DFT results

Calculations on BaTiTeO6 in P312, trigonal with r²SCAN yield a C11 of 209 GPa, a C12 of 105 GPa, a C13 of 52.1 GPa, a C33 of 110 GPa, a C44 of 35.2 GPa and a C15 of -17.8 GPa.